{"compound": "(101̄0) TlH₃Br₄ surface", "space_group": "R3̄c", "method": "r2SCAN+rVV10", "surface ionisation energy [eV]": 6.46}